Computed values

With r2SCAN+rVV10, we obtain for triclinic Li2PdCl6 (P-1, #2) a cell volume of 762.1 Å³ and a number of formula units Z of 4.

Calculations on monoclinic Ce4RhBr5 (C2/m, #12) with r2SCAN+U yield a cell volume of 643.8 Å³ and a number of formula units Z of 2.